Calculated properties

ferroelectric orthorhombic hafnium oxide, (Vac$_{O}$ + Vac$_{O}$) complex
functional: DFT-HSE06
metastable E(+4/+3) - E$_{VBM}$: 3.78 eV
metastable E$_{CBM}$ - E(+4/+3): 2.30 eV
metastable E(+3/+2) - E$_{VBM}$: 3.56 eV
metastable E$_{CBM}$ - E(+3/+2): 2.53 eV
metastable acceptor ionization energy (0/−1): 5.17 eV
metastable E$_{CBM}$ - E(0/−1): 0.91 eV

K3ReCl2F6 (C2/m)
functional: DFT-r2SCAN
net spin moment: 0.17 μ_B/atom

CaLa$_{3}$VO$_{8}$ (Cmcm)
functional: DFT-r2SCAN
m*$_{DOS}$ (electrons): 6.8 mₑ
effective conduction band density of states (300 K): 4.4e+20 cm^-3
energy distance from the lowest conduction band to the next: 0.00 eV
m$_{h}$*: 2.5 mₑ
hole density-of-states effective mass: 6.4 mₑ
N$_{v}$ at 300 K: 4e+20 cm^-3

V$_{4}$InC$_{2}$P (P$\bar{6}$m2)
functional: DFT-r2SCAN
real part of the dielectric function at 633 nm: 7.9
imaginary permittivity ε″ at 633 nm: 20

BaMgAs2 (Fmm2)
functional: r²SCAN+rVV10
average Bader volume of Ba: 28.0 Å3
average Bader volume of Mg: 6.5 Å3
average Bader volume of As: 36.8 Å3

Ag/ZnTe(001)
functional: r²SCAN with HSE06 band edges
remark: this method failed a lab check: a barrier's change between two contacts on one III–V crystal; this method failed a lab check: a barrier's change between two nitrides or other such compounds on Si or Ge
n-type Schottky barrier: 1.27 eV
p-type Schottky barrier: 0.69 eV

V(NH$_{3}$)$_{3}$F$_{3}$ (P2$_{1}$/c)
functional: r²SCAN+U+rVV10
VBM offset between the two spin channels: 2.57 eV
onset of opposite-spin states above the bottom of the conduction band: 1.22 eV

ZnHfRuO6 (P42nm)
functional: DFT-r2SCAN
remark: the magnetic order is undecided
maximum local moment m$_{max}$: 1.06 μB
J$_{s}$: 0.00 T
magnitude of the spin polarization at the Fermi level: 0.00 %
min(E$_{non}$-FM) − E$_{FM}$: -1 meV per magnetic atom